Computed values

NbMn2 (P63/mmc, hexagonal)
functional: HSEsol
unit cell volume (12 atoms): 188.2 Å³

KNaPt4Al8 (P3m1, trigonal)
functional: DFT (r2SCAN)
unit cell volume: 299.6 Å³
number of atoms in the cell: 14

Cd4SnSe5 (I4/mmm, tetragonal)
functional: mBEEF
unit cell volume: 480.9 Å³
number of formula units Z: 2

SnPtO4 (Cmmm, orthorhombic)
functional: hybrid DFT (HSE06)
unit cell volume (Z = 2): 136.4 Å³

SrMg2N2 (Pnma, orthorhombic)
functional: hybrid DFT (HSE06)
unit cell volume (Z = 4): 279.0 Å³

GaAl4As3P2 (Cmc21, orthorhombic)
functional: hybrid DFT (HSE06)
unit cell volume: 877.2 Å³
number of formula units Z: 4

SnGe2Sb (C2/m, monoclinic)
functional: r²SCAN+rVV10
unit cell volume: 4114 Å³
number of formula units Z: 40
volume per atom: 25.71 Å³

Si2H2S3 (Pnma, orthorhombic)
functional: HSE06+D3
unit cell volume: 527.0 Å³
number of atoms in the cell: 28

Pb4SnTe5 (I4/mmm, tetragonal)
functional: DFT-PBEsol
unit cell volume (20 atoms): 657.5 Å³

In4GaNAs4 (I-4, tetragonal)
functional: PET-OMat-S (machine-learned potential)
unit cell volume: 502.5 Å³
number of atoms in the cell: 20
volume per atom: 25.12 Å³

wittichenite BiCu3S3
functional: DFT (r2SCAN)
unit cell volume: 538.4 Å³
number of formula units Z: 4
volume per atom: 19.23 Å³

Fe5CoPd3Pt (Pmm2)
functional: EAM (force field)
unit cell volume (Z = 1): 128.9 Å³

AgCu2PS4 (Pmn21, orthorhombic)
functional: DFT-PBEsol
unit cell volume: 286.9 Å³
number of formula units Z: 2
volume per atom: 17.93 Å³

Ti2MoGe (Fm-3m, cubic)
functional: DFT (r2SCAN)
unit cell volume (Z = 4): 245.4 Å³

CaZnGeSe4 (I-4, tetragonal)
functional: DFT-PBEsol
unit cell volume: 369.0 Å³
number of atoms in the cell: 14

MnFeB8 (P2/m, monoclinic)
functional: DFT-PBEsol
unit cell volume: 70.69 Å³
number of atoms in the cell: 10

Ruddlesden-Popper Sr2HfO4 (I4/mmm, tetragonal)
functional: DFT-PBEsol
unit cell volume: 209.8 Å³
number of formula units Z: 2

GaAlNSb (Pmm2, orthorhombic)
functional: DFT-PBEsol
unit cell volume: 72.83 Å³
number of formula units Z: 1

beta-SnSe (Cmcm)
functional: rev-vdW-DF2
unit cell volume (8 atoms): 214.7 Å³

Ni5O8 (F-43m, cubic)
functional: DFT (r2SCAN)
remark: doubtful
unit cell volume: 511.9 Å³
number of formula units Z: 4

Mg3VN2Se2 (Pc)
functional: r²SCAN+rVV10
unit cell volume (Z = 10): 1290 Å³
volume per atom: 16.12 Å³

TaRh (P4/mmm, tetragonal)
functional: DFT (r2SCAN)
unit cell volume: 31.20 Å³
number of atoms in the cell: 2

BaCoPuO6 (P-31c, trigonal)
functional: r²SCAN+U
unit cell volume: 271.3 Å³
number of atoms in the cell: 18

ScB3N4 (P-6m2, hexagonal)
functional: rev-vdW-DF2
unit cell volume (8 atoms): 86.17 Å³
volume per atom: 10.77 Å³